AM05 gives Zn2Si [R-3m] a conventional cell volume (hexagonal axes, Z = 6) of 283.8 Å³ and a volume per atom of 15.77 Å³.
PET-OMAD-S (machine-learned potential) predicts that Sn3SiO8 [C2/m] has a conventional cell volume (24 atoms) of 263.2 Å³ and a volume per atom of 10.96 Å³.
DFT (PBEsol) predicts that Ga6AsP4Sb [P1] has a conventional cell volume (12 atoms) of 262.6 Å³.
r2SCAN+rVV10 gives Cs3Sc7S12 [P31m] a conventional cell volume (Z = 1) of 514.4 Å³.
DFT (PBEsol) gives CuPt-type InAlP2 a conventional cell volume (hexagonal axes) of 273.7 Å³ and a number of formula units Z of 3.
SevenNet-0 (machine-learned potential) predicts that AlBAs2 [C2/m] has a conventional cell volume of 285.9 Å³, a number of formula units Z of 4 and a volume per atom of 17.87 Å³.
DFT (PBEsol) predicts that Ga3As2Sb [I-4m2] has a conventional cell volume of 295.3 Å³ and a number of atoms in the cell of 12.
r2SCAN meta-GGA predicts that Ta2TcO7 [I-4m2] has a conventional cell volume (Z = 2) of 267.6 Å³ and a volume per atom of 13.38 Å³.
r2SCAN+D3(BJ) predicts that HfWS4 [C2/m] has a conventional cell volume (12 atoms) of 236.8 Å³.
HSEsol predicts that InAl4P5 [R3m] has a conventional cell volume (hexagonal axes, 30 atoms) of 634.5 Å³ and a volume per atom of 21.15 Å³.
MACE-MPA-0 (machine-learned potential) predicts that GeSi3O8 [C2] has a conventional cell volume (24 atoms) of 376.9 Å³.
MACE-MPA-0 (machine-learned potential) predicts that SrCa3Mg8 [P3m1] has a conventional cell volume of 349.4 Å³ and a number of formula units Z of 1.
r2SCAN meta-GGA gives KH4C2PO6 [P21] a conventional cell volume of 306.3 Å³ and a number of atoms in the cell of 28.
r2SCAN meta-GGA predicts that Sc5ZrCo4 [P4/mmm] has a conventional cell volume of 172.0 Å³ and a number of formula units Z of 1.
PET-OMat-S (machine-learned potential) gives Cd3Zn3P4 [P-43m] a conventional cell volume (10 atoms) of 215.2 Å³ and a volume per atom of 21.52 Å³.
DFT (PBE) gives B1 chromium nitride (remark: not the ground state) a conventional cell volume (8 atoms) of 71.30 Å³.